r2SCAN+rVV10 predicts that Y8PtS3 (P63mc) has an electric field gradient (EFG) V_zz at sulfur nuclei of -1.71 ×10²¹ V/m², an electric field gradient asymmetry η at the sulfur nucleus of 0.98, a S quadrupolar coupling constant C_Q (absolute value) of 2.87 MHz and a highest nuclear quadrupole resonance frequency of sulfur of 1.65 MHz.